Cd$_3$Be$_3$Se$_2$Te$_4$ (P3m1) | PBEsol | cell volume (Z = 1): 311.8 Å³
Au$_3$AgIn$_4$As$_8$ (P$\bar{1}$) | PET-MAD-S 1.6 (machine-learned potential) (remark: doubtful: it relaxed to a cell whose proportions differ from the given one's by over 8%) | cell volume (Z = 1): 363.1 Å³ | volume per atom: 22.69 Å³
Al$_2$Sr$_3$As$_4$ (C2/c) | PBEsol | cell volume (Z = 4): 946.6 Å³
Au$_2$LuTm (Fm$\bar{3}$m) | PBE | cell volume: 355.8 Å³ | number of atoms in the cell: 16 | volume per atom: 22.24 Å³
InPd$_2$La$_2$ (P4/mbm) | PBEsol | cell volume: 238.5 Å³ | number of atoms in the cell: 10 | volume per atom: 23.85 Å³
CsScCdI6 (P312) | r2SCAN+SOC | cell volume (9 atoms): 439.7 Å³
WP$_2$ (Pa$\bar{3}$) | MACE-MPA-0 (machine-learned potential) | cell volume (12 atoms): 213.1 Å³ | volume per atom: 17.76 Å³
TiIr4Al5 (P4/mmm) | MACE-MPA-0 (machine-learned potential) | cell volume (10 atoms): 141.4 Å³
AlIn (P4/mmm) | PET-OMAD-S (machine-learned potential) | cell volume: 42.24 Å³ | number of atoms in the cell: 2
ZnP$_2$O$_6$ (I4$_1$22) | PBE | cell volume: 1027 Å³ | number of formula units Z: 4 | volume per atom: 28.52 Å³
AuIr$_3$Rh$_6$ (P4/mmm) | PBEsol | cell volume (10 atoms): 140.2 Å³
CsNaVCl6 (C2) | r2SCAN+U+rVV10 | cell volume: 576.7 Å³ | number of formula units Z: 2